monoclinic Ni2FeSe4 (C2/m) by DFT-r2SCAN → Vzz(Ni) 0.89 ×10²¹ V/m², EFG asymmetry parameter η at the Ni site 0.46, absolute value of the nuclear quadrupole coupling constant of nickel 3.50 MHz, highest Ni NQR frequency 1.81 MHz, Vzz(Fe) -3.54 ×10²¹ V/m², EFG asymmetry parameter η at the Fe site 0.39
monoclinic Pb2Ge(SeO3)4 (P21/c) by DFT-r2SCAN → Vzz(Pb) -12.7 ×10²¹ V/m², EFG asymmetry parameter η at the Pb site 0.39, Vzz(Ge) 2.47 ×10²¹ V/m², EFG asymmetry parameter η at the Ge site 0.56, absolute value of the nuclear quadrupole coupling constant of germanium 11.7 MHz, highest Ge NQR frequency 1.90 MHz
rhombohedral AgZn2Al2 (R-3m) by DFT-r2SCAN → Vzz(Al) -0.35 ×10²¹ V/m², EFG asymmetry parameter η at the Al site 0.00, absolute value of the nuclear quadrupole coupling constant of aluminum 1.24 MHz, highest Al NQR frequency 0.371 MHz
BaSrBiAt (R3m) by r²SCAN+rVV10 → Vzz(At) -9.71 ×10²¹ V/m², EFG asymmetry parameter η at the At site 0.00
monoclinic Y6C2O2N (C2/m) by DFT-r2SCAN → Vzz(N) 1.16 ×10²¹ V/m², EFG asymmetry parameter η at the N site 0.78, absolute value of the nuclear quadrupole coupling constant of nitrogen 0.573 MHz, highest N NQR frequency 0.541 MHz
monoclinic K2PuHfS4 (P2/m) by DFT-r2SCAN → Vzz(Hf) -8.29 ×10²¹ V/m², EFG asymmetry parameter η at the Hf site 0.20, absolute value of the nuclear quadrupole coupling constant of hafnium 675 MHz, highest Hf NQR frequency 144 MHz
orthorhombic HfRhGa4 (Cmcm) by DFT-r2SCAN → Vzz(Hf) 15.6 ×10²¹ V/m², EFG asymmetry parameter η at the Hf site 0.80, absolute value of the nuclear quadrupole coupling constant of hafnium 1269 MHz, highest Hf NQR frequency 253 MHz, Vzz(Rh) 5.04 ×10²¹ V/m², EFG asymmetry parameter η at the Rh site 0.49
tetragonal RaCaGe (P4/nmm) by DFT-r2SCAN → Vzz(Ge) 1.75 ×10²¹ V/m², EFG asymmetry parameter η at the Ge site 0.00, absolute value of the nuclear quadrupole coupling constant of germanium 8.29 MHz, highest Ge NQR frequency 1.38 MHz
tetragonal FeNiSn4 (P4/mcc) by DFT-r2SCAN → Vzz(Sn) -9.78 ×10²¹ V/m², EFG asymmetry parameter η at the Sn site 0.21
MgRh4ZnAl2 (P4/mmm) by DFT-r2SCAN → Vzz(Mg) -0.06 ×10²¹ V/m², EFG asymmetry parameter η at the Mg site 0.00, absolute value of the nuclear quadrupole coupling constant of magnesium 0.286 MHz, highest Mg NQR frequency 0.086 MHz, Vzz(Rh) -0.68 ×10²¹ V/m², EFG asymmetry parameter η at the Rh site 0.53
monoclinic Sc8RuCu2 (C2/m) by DFT-r2SCAN → Vzz(Ru) 6.83 ×10²¹ V/m², EFG asymmetry parameter η at the Ru site 0.69, absolute value of the nuclear quadrupole coupling constant of ruthenium 76.0 MHz, highest Ru NQR frequency 21.2 MHz, Vzz(Cu) -3.82 ×10²¹ V/m², EFG asymmetry parameter η at the Cu site 0.32
cubic Cu7Ag (Fm-3m) by DFT-r2SCAN → Vzz(Ag) 0.00 ×10²¹ V/m²
monoclinic CsLiCrO4 (P21/c) by DFT-r2SCAN → Vzz(Cs) -2.06 ×10²¹ V/m², EFG asymmetry parameter η at the Cs site 0.78, absolute value of the nuclear quadrupole coupling constant of cesium 0.171 MHz, highest Cs NQR frequency 0.034 MHz, Vzz(Li) 0.025 ×10²¹ V/m², EFG asymmetry parameter η at the Li site 0.33
tetragonal Cu2MnInS4 (I-42m) by DFT-r2SCAN → Vzz(Cu) -0.35 ×10²¹ V/m², EFG asymmetry parameter η at the Cu site 0.00, absolute value of the nuclear quadrupole coupling constant of copper 1.84 MHz, highest Cu NQR frequency 0.918 MHz, Vzz(Mn) -0.59 ×10²¹ V/m², EFG asymmetry parameter η at the Mn site 0.00
orthorhombic Rb3VTe2Se2 (Fmm2) by r²SCAN+rVV10 → Vzz(Se) -3.22 ×10²¹ V/m², EFG asymmetry parameter η at the Se site 0.24
ScZr3N (P21/c) by DFT-r2SCAN → Vzz(Sc) -1.06 ×10²¹ V/m², EFG asymmetry parameter η at the Sc site 0.94, absolute value of the nuclear quadrupole coupling constant of scandium 5.66 MHz, highest Sc NQR frequency 1.10 MHz, Vzz(N) 0.54 ×10²¹ V/m², EFG asymmetry parameter η at the N site 0.22
tetragonal ScPd7Si2 (I4/mmm) by DFT-r2SCAN → Vzz(Sc) -0.51 ×10²¹ V/m², EFG asymmetry parameter η at the Sc site 0.00, absolute value of the nuclear quadrupole coupling constant of scandium 2.71 MHz, highest Sc NQR frequency 0.581 MHz, Vzz(Si) -0.27 ×10²¹ V/m², EFG asymmetry parameter η at the Si site 0.00
tetragonal TlPrMo2O8 (P4/nnc) by DFT-r2SCAN → Vzz(Tl) 7.04 ×10²¹ V/m², EFG asymmetry parameter η at the Tl site 0.00, Vzz(Mo) -5.51 ×10²¹ V/m², EFG asymmetry parameter η at the Mo site 0.00, absolute value of the nuclear quadrupole coupling constant of molybdenum 2.93 MHz, highest Mo NQR frequency 0.880 MHz
hexagonal Sr5InGa5 (P-6m2) by DFT-r2SCAN → Vzz(In) 2.68 ×10²¹ V/m², EFG asymmetry parameter η at the In site 0.00, absolute value of the nuclear quadrupole coupling constant of indium 50.1 MHz, highest In NQR frequency 8.35 MHz
tetragonal FePt9Sn2 (P4/mmm) by DFT-r2SCAN → Vzz(Fe) -0.58 ×10²¹ V/m², Vzz(Sn) 1.55 ×10²¹ V/m², EFG asymmetry parameter η at the Sn site 0.01
orthorhombic YNiGaGe2 (Cmmm) by DFT-r2SCAN → Vzz(Y) 2.49 ×10²¹ V/m², EFG asymmetry parameter η at the Y site 0.05, Vzz(Ni) -1.23 ×10²¹ V/m², EFG asymmetry parameter η at the Ni site 0.20, absolute value of the nuclear quadrupole coupling constant of nickel 4.81 MHz, highest Ni NQR frequency 2.42 MHz
Rb2U3O8(TeO3)2 (P-1) by DFT-r2SCAN → Vzz(Rb) 1.58 ×10²¹ V/m², EFG asymmetry parameter η at the Rb site 0.64, absolute value of the nuclear quadrupole coupling constant of rubidium 5.11 MHz, highest Rb NQR frequency 2.72 MHz, Vzz(Te) -49.5 ×10²¹ V/m², EFG asymmetry parameter η at the Te site 0.23
SrGdCuTe3 (Cmcm) by r²SCAN+rVV10 → Vzz(Sr) -2.55 ×10²¹ V/m², EFG asymmetry parameter η at the Sr site 0.42, absolute value of the nuclear quadrupole coupling constant of strontium 18.8 MHz, highest Sr NQR frequency 3.09 MHz, Vzz(Gd) -1.07 ×10²¹ V/m², EFG asymmetry parameter η at the Gd site 0.48
orthorhombic Sc4ZrSb5 (Immm) by r²SCAN+rVV10 → Vzz(Zr) -1.43 ×10²¹ V/m², EFG asymmetry parameter η at the Zr site 0.23, absolute value of the nuclear quadrupole coupling constant of zirconium 6.07 MHz, highest Zr NQR frequency 1.80 MHz
tetragonal La2FePtN (P4/mmm) by DFT-r2SCAN → Vzz(La) -20.3 ×10²¹ V/m², EFG asymmetry parameter η at the La site 0.22, absolute value of the nuclear quadrupole coupling constant of lanthanum 101 MHz, highest La NQR frequency 21.6 MHz, Vzz(Fe) -9.26 ×10²¹ V/m², EFG asymmetry parameter η at the Fe site 0.00
monoclinic C11H8AuCl2N (Cc) by r²SCAN+rVV10 → Vzz(N) 1.58 ×10²¹ V/m², absolute value of the nuclear quadrupole coupling constant of nitrogen 0.781 MHz, highest N NQR frequency 0.636 MHz
tetragonal Ba2NiSbN (P4/mmm) by r²SCAN+rVV10 → Vzz(N) -3.94 ×10²¹ V/m², EFG asymmetry parameter η at the N site 0.00, absolute value of the nuclear quadrupole coupling constant of nitrogen 1.95 MHz, highest N NQR frequency 1.46 MHz
CsK2NpO4 (C2/m) by r²SCAN+U → Vzz(Cs) -28.4 ×10²¹ V/m², EFG asymmetry parameter η at the Cs site 0.30, absolute value of the nuclear quadrupole coupling constant of cesium 2.36 MHz, highest Cs NQR frequency 0.500 MHz, Vzz(K) 3.86 ×10²¹ V/m², EFG asymmetry parameter η at the K site 0.73
CoPd3Ge4 (Pm) by DFT-r2SCAN → Vzz(Co) 3.25 ×10²¹ V/m², EFG asymmetry parameter η at the Co site 0.46, absolute value of the nuclear quadrupole coupling constant of cobalt 33.0 MHz, highest Co NQR frequency 6.91 MHz
monoclinic K2SnCl4F2 (C2/m) by r²SCAN+rVV10 → Vzz(F) 11.5 ×10²¹ V/m², EFG asymmetry parameter η at the F site 0.06
monoclinic BiRuO4 (C2/c) by DFT-r2SCAN → Vzz(Bi) -45.6 ×10²¹ V/m², EFG asymmetry parameter η at the Bi site 0.33, absolute value of the nuclear quadrupole coupling constant of bismuth 465 MHz, highest Bi NQR frequency 76.8 MHz, Vzz(Ru) -3.16 ×10²¹ V/m², EFG asymmetry parameter η at the Ru site 0.22
monoclinic Cs2TlInBr6 (P21/c) by r²SCAN+rVV10 → Vzz(Cs) 2.84 ×10²¹ V/m², EFG asymmetry parameter η at the Cs site 0.89, absolute value of the nuclear quadrupole coupling constant of cesium 0.236 MHz, highest Cs NQR frequency 0.046 MHz, Vzz(Tl) -1.30 ×10²¹ V/m², EFG asymmetry parameter η at the Tl site 0.44